Computed values

| crystal | symmetry | system | method | remark | result |
|---|---|---|---|---|---|
| Ag1 Cu7 | Cmmm | - | r²SCAN | - | Vzz(Ag) 1.13 ×10²¹ V/m²; EFG asymmetry (Ag) 0.68 |
| Cu2 P3 Zr2 | C2/m | - | r²SCAN | - | C_abs/V of a small sphere in water (400–700 nm) 12 μm²/μm³; C_abs/V of a small sphere in water (700–1350 nm) 5.3 μm²/μm³ |
| Na2Pb2InBr7 | Imm2 | - | r²SCAN+rVV10 | - | formation energy from the elements -1.18 eV per atom |
| V3Mn2Co | P4/mmm | (110) surface, 8.1 Å film | GGA-PBEsol | - | average nearest-neighbour interatomic distance 2.367 Å; vertical distance between the film's topmost and bottommost nuclei 6.119 Å; minimum atomic pair distance r_min 2.273 Å |
| Ca3WO6 | Pc | temperature: 300 | HSE | - | largest eigenvalue of the κl tensor at room temperature (HSE06 + BTE) 2.56 W/m·K; mean phonon thermal conductivity κph at room temperature for isotopically pure material (Boltzmann transport, HSE06) 2.28 W/m·K; 4ph share of the total scattering rate of heat-carrying phonons at room temperature (HSE06 phonon BTE) 7.3 %; Λ50 at room temperature (phonon BTE, HSE06) 21.3 nm; κph(300 K) along a from HSE06 Boltzmann transport calculations 2.56 W/m·K; lattice thermal conductivity along the b axis at room temperature from the Boltzmann transport equation with HSE06 2.08 W/m·K |
| Au3 K1 Na2 P2 | R3̄m | strained +3% in shear between [11̄00] and [0001] | HSE | - | calculated band-gap energy 0.88 eV |
| P1 Pd5 Zn2 | Pbam | - | r²SCAN | - | average interband contribution to Im(ε) in the 800–2500 nm range 42 |
| T′-La₂CuO₄ | I4/mmm | Cl_O center (4-fold site), 1/20 substitution | GGA-PBEsol | - | ΔE_sub 1.54 eV |
| O12 Re3 Yb1 | P6₃/m | - | r²SCAN | - | magnetic moment at the Yb site 0.96 μB |
| Hf1 Nb1 Ni1 Si2 | C2/m | - | r²SCAN | - | elastic stiffness constant C46 14.7 GPa |
| Pd7 Se4 | P2₁2₁2 | - | r²SCAN | - | Drude plasma frequency calculated with r2SCAN 2.31 eV; electrical resistivity of a square nanowire 8 nm wide at room temperature (r2SCAN) 90.6 micro-ohm cm; r2SCAN electron-phonon resistivity at 77 K in the Ziman approximation 17.71 micro-ohm cm; r2SCAN Drude scattering time τ at room temperature 9.9 fs; phonon-limited (1/ρ)(dρ/dT) at room temperature from r2SCAN 0.350 % per K; resistivity anisotropy ρ_max/ρ_min (r2SCAN) 1.61 |
| Bi2 Cu2 O2 S1 Se1 | P4mm | - | HSE06 with spin–orbit coupling | - | intrinsic Seebeck coefficient along the a axis at 600 K -362 uV/K; intrinsic Seebeck coefficient along the a axis at 900 K -286 uV/K; thermoelectric power of the undoped crystal parallel to the c axis at 600 K -360 uV/K; thermoelectric power of the undoped crystal parallel to the c axis at 900 K -254 uV/K |
| 3C-SiC | F4̄3m | Ru_C center | r²SCAN with HSE06 band edges | further charges may be stable | ZPL energy for electron capture by the +2 charge state 1.46 eV; reorganization energy for electron capture by the q = +2 defect 0.38 eV; mean phonon energy ħω for electron capture at q = +2 66 meV; lower bound on the HR factor for electron capture at charge +2 5.7; classical barrier for nonradiative electron capture in the +2 charge state 0.78 eV |
| Br3 Np1 | P6₃/m | - | r²SCAN+rVV10 | - | DOS effective mass md* of the conduction band 30 m_0; effective density of states for electrons at room temperature 4.2e+21 cm⁻³; separation between the lowest conduction band and the next one of the same spin 0.00 eV; hole effective mass mp* 38 m_0; hole DOS effective mass 24 m_0; NV (300 K) 3e+21 cm⁻³ |
| Al1 Se1 Zr2 | Cmcm | - | r²SCAN | - | electron occupation of the 4d subshell per zirconium atom 3.1; occupied Zr 4d band centre relative to EF -2.13 eV; electron occupation of the 3p subshell per aluminum atom 2.3; occupied Al 3p band centre relative to EF -2.46 eV; electron occupation of the 4p subshell per selenium atom 4.5; occupied Se 4p band centre relative to EF -4.92 eV |
| Mg8Pd2Ga | Cm | - | r²SCAN | - | real part of the dielectric function at 633 nm -19; imaginary part of the dielectric function at 633 nm 22 |
| Ag1 Cs2 F6 Sc1 | Fm3̄m | - | r²SCAN with spin–orbit coupling | - | valence-band spin-splitting energy 0.00 meV; k-linear spin-splitting coefficient of the valence band 0.00 eV Å; spin splitting ΔCB 0.00 meV; CB spin-splitting coefficient α 0.00 eV Å |
| Sc2NiGa | P4/mmm | - | r²SCAN | - | formation energy from the elements -0.57 eV per atom |
| Br6 Hf1 Ni1 | P3̄1c | - | HSE | - | maximum absolute site-projected moment within Ni spheres 1.64 μB |
| Ga2 Hf1 Mn1 | Pnma | - | r²SCAN | - | volume per atom 16.1 Å³ per atom |
| I2 O1 W1 | Pm | - | r²SCAN+rVV10 | - | maximum local moment m_max 0.39 μB; Js 0.00 T; energetic preference for ferromagnetism over the lowest-lying alternative ordering -3 meV per magnetic atom |
| Ag3PSe4 | Pmn21 | - | r²SCAN | - | average atomic basin volume of silver from Bader analysis 22.0 Å3; average atomic basin volume of phosphorus from Bader analysis 15.4 Å3; average atomic basin volume of selenium from Bader analysis 28.4 Å3 |
| O11 Ti4 Y2 | C2/c | electron carriers | r²SCAN with spin–orbit coupling | The electrons are so heavy that they may hop rather than move in bands, which the calculation assumes | Seebeck coefficient at room temperature and a carrier concentration of 1e+18 cm⁻³ -760 uV/K; Seebeck coefficient at room temperature and a carrier concentration of 1e+19 cm⁻³ -562 uV/K; Seebeck coefficient at room temperature and a carrier concentration of 1e+20 cm⁻³ -364 uV/K; Seebeck coefficient at room temperature and a carrier concentration of 1e+21 cm⁻³ -173 uV/K |
| RbKBeI4 | P21/m | - | r²SCAN+rVV10 | - | ΔE(VB1–VB2) 0.01 eV |